## Co8Pt (#139), ε_[110] = -0.5%, uniaxial
PBEsol+DMFT results
electronic specific heat coefficient: 112.23 mJ/(mol K²)

## RhPtAl2 (#47)
PBEsol+DMFT results
electronic specific heat coefficient: 2.624 mJ/(mol K²)

## VTaGe4 (C2/m)
PBEsol+DMFT results
electronic specific heat coefficient: 5.814 mJ/(mol K²)

## VMoN2 (P-6m2)
PBEsol+DMFT results
electronic specific heat coefficient: 5.980 mJ/(mol K²)

## Co4NiAl3 (#99), +3.38% shear deformation between [001] and [100]
PBEsol+DMFT results
electronic specific heat coefficient: 155.60 mJ/(mol K²)

## TaPd8(100) slab (#139), 8.2 Å thick layer
PBEsol+DMFT results
electronic specific heat coefficient: 14.067 mJ/(mol K²)

## Ti5Mn4Co (#123)
PBEsol+DMFT results
electronic specific heat coefficient: 27.77 mJ/(mol K²)

## CoPt3 (P4/nmm)
PBEsol+DMFT results
electronic specific heat coefficient: 58.84 mJ/(mol K²)

## TaNbW2 (#47), +1.5% isotropic strain within the (001) plane
PBEsol+DMFT results
electronic specific heat coefficient: 6.636 mJ/(mol K²)

## V3Se2 (#139), same cell size and shape as Nb3Se2
PBEsol+DMFT results
electronic specific heat coefficient: 20.910 mJ/(mol K²)

## CaRhGeSi2(100) slab (#107), 4.2 Å thick layer
PBEsol+DMFT results
electronic specific heat coefficient: 7.045 mJ/(mol K²)

## Rh2Sn3Si (Fmm2)
PBEsol+DMFT results
electronic specific heat coefficient: 5.844 mJ/(mol K²)

## NiBi4 (#125)
PBEsol+DMFT results
remark: doubtful: the k-mesh, or the interpolation on it, may be too coarse
electronic specific heat coefficient: 9.040 mJ/(mol K²)

## MgScCoNi3 (#160)
PBEsol+DMFT results
electronic specific heat coefficient: 43.878 mJ/(mol K²)

## In3Ag2Co2Sb3 (P3m1), at 4 GPa
PBEsol+DMFT results
electronic specific heat coefficient: 15.25 mJ/(mol K²)

## NiRhPdGa (#216)
PBEsol+DMFT results
electronic specific heat coefficient: 33.424 mJ/(mol K²)

## Ta3V2CN4 (#187)
PBEsol+DMFT results
electronic specific heat coefficient: 10.45 mJ/(mol K²)

## Fe2SN3 (#6)
PBEsol+DMFT results
electronic specific heat coefficient: 34.452 mJ/(mol K²)

## HfZr2CoNi2Al3 (#38), -1% isotropic strain within the (001) plane
PBEsol+DMFT results
electronic specific heat coefficient: 17.163 mJ/(mol K²)

## TiHfCr4 (#216)
PBEsol+DMFT results
electronic specific heat coefficient: 9.282 mJ/(mol K²)

## Ta3Mo2Fe (#123)
PBEsol+DMFT results
electronic specific heat coefficient: 16.668 mJ/(mol K²)

## ZrRh5 (P2/m)
PBEsol+DMFT results
electronic specific heat coefficient: 21.576 mJ/(mol K²)

## Co2Au2CuSb (#187)
PBEsol+DMFT results
electronic specific heat coefficient: 34.248 mJ/(mol K²)

## TaPd2Al (P4/mmm), -1% biaxial strain in the (001) plane
PBEsol+DMFT results
electronic specific heat coefficient: 5.236 mJ/(mol K²)

## Ti5Co3 (#123), under 9 GPa
PBEsol+DMFT results
electronic specific heat coefficient: 24.664 mJ/(mol K²)

## Mo2Re2S3Te5 (#156)
PBEsol+DMFT results
electronic specific heat coefficient: 19.21 mJ/(mol K²)

## Mo6SnPb (#200)
PBEsol+DMFT results
electronic specific heat coefficient: 11.904 mJ/(mol K²)

## TaIrCo6 (#123)
PBEsol+DMFT results
electronic specific heat coefficient: 59.552 mJ/(mol K²)

## Cu2AuGaSe4 (#121), -1% isotropic strain within the (100) plane
PBEsol+DMFT results
electronic specific heat coefficient: 14.656 mJ/(mol K²)

## Ir3Rh, (111) film, about 9 Å thick, with Co for the outermost Rh
PBEsol+DMFT results
electronic specific heat coefficient: 19.036 mJ/(mol K²)

## YScPd2 (#71)
PBEsol+DMFT results
electronic specific heat coefficient: 5.652 mJ/(mol K²)

## fct CoPt, ε_[001] = -2%, uniaxial
PBEsol+DMFT results
electronic specific heat coefficient: 42.96 mJ/(mol K²)